beta′-MoO₃ / HSE06 hybrid DFT / a-axis lattice thermal conductivity at 300 K (BTE, HSE06): 7.51 W m-1 K-1 / HSE06-BTE κ_l ∥ b at 300 K: 3.08 W m-1 K-1 / lattice thermal conductivity along the c axis at 300 K (BTE, HSE06): 3.64 W m-1 K-1 / phonon mean free path at 50% cumulative lattice thermal conductivity at 300 K (BTE, HSE06): 4.1 nm / isotropic average of κ_l at 300 K in the absence of isotopic disorder (HSE06 Boltzmann transport calculation): 4.80 W m-1 K-1 / relative weight of the four-phonon channel in the scattering of phonons that carry heat, from HSE06-based Boltzmann transport at 300 K: 15.0 %
LiOTlY₂ (space group No. 123) / HSE06 hybrid DFT (remark: without scattering by electrons; metallic, and in good metals electrons carry most of the heat; the lattice part leaves out scattering by electrons, so may be too high) / a-axis lattice thermal conductivity at 300 K (BTE, HSE06): 6.78 W m-1 K-1 / HSE06-BTE κ_l ∥ b at 300 K: 6.78 W m-1 K-1 / lattice thermal conductivity along the c axis at 300 K (BTE, HSE06): 4.24 W m-1 K-1 / isotropic average of κ_l at 300 K in the absence of isotopic disorder (HSE06 Boltzmann transport calculation): 5.96 W m-1 K-1 / HSE06 BTE lattice thermal conductivity κ_L in the best-conducting direction at 300 K: 6.78 W m-1 K-1